DFT results

## Fr2TlRhF6 (space group Fm-3m)
r²SCAN results
electronic band gap at the r2SCAN level without SOC: 2.51 eV

## Rb2SnSb2Se6 (space group P-3)
r²SCAN results
electronic band gap at the r2SCAN level without SOC: 0.97 eV

## SiH2ClF (space group Cmc21)
r²SCAN results
electronic band gap at the r2SCAN level without SOC: 5.87 eV